Simulation summary

Crystal & Space group & System & Theory & Remark & Result \\
\hline
Mg8HgBe7Te16 & I-4 & (114) surface & DFT (r2SCAN) & - & surface energy 0.35 J/m² \\
SbS2 & C2/m & -0.5% biaxial strain in the (001) plane & r²SCAN+D3(BJ) & without LO-TO splitting & highest zone-center phonon 484 cm⁻¹ \\
barium tantalum oxynitride (BaTaO₂N) & No. 123 & - & r²SCAN shifted to the HSE06 gap & - & refractive index at long wavelengths 2.63; electronic permittivity 6.92; refractive index at 589 nm 3.16; birefringence at long wavelengths 0.741; birefringence at 589 nm 1.528; onset of direct absorption at 1 per μm 1.79 eV \\
zinc-blende gallium nitride & No. 216 & Ga-on-N antisite & r²SCAN with HSE06 band edges & further charges may be stable & transition level above valence band (+2/+1) 1.32 eV; transition level below conduction band (+2/+1) 1.68 eV; transition level above valence band (+1/0) 2.12 eV; transition level below conduction band (+1/0) 0.89 eV; transition level above valence band (0/-1) 2.71 eV; transition level below conduction band (0/-1) 0.29 eV \\